Q: What does DFT-PBEsol give for Co12W2NbTa (space group No. 42) (remark: another spin order may be lower)?
A: The net magnetic moment per f.u. is 4.88 Bohr magnetons.

Task: estimate the r²SCAN+rVV10 result for NbSe2I2 (space group No. 12).
Answer: total magnetic moment 0.00 μB per formula unit